We ran AMSET without the carriers' screening of phonons (r2SCAN's bands fitted to HSE06's, with spin-orbit coupling) on CdMgGe2As4 in I-4 (temperature: 900, bands: hse06, carriers: electrons, doping: 19) and found that its share of polar phonons in the pure crystal's scattering of electrons at 900 K is 88 %, its rate at which polar phonons scatter electrons in the pure crystal at 900 K is 21.4 per ps, its conductivity with 10¹⁹ electrons per cm³ at 900 K by AMSET is 540 S/cm and its Seebeck coefficient with 10¹⁹ electrons per cm³ at 900 K by AMSET is -151 μV/K.